## Ge-fresnoite (Ba<sub>2</sub>TiGe<sub>2</sub>O<sub>8</sub>) (No. 100)
r²SCAN results
energy above hull: 9 meV/atom
cohesive energy: 5.71 eV/atom
density: 4.80 g/cm³
observed: density 4.89 g/cm³ (fresnoite type, powder, X-ray)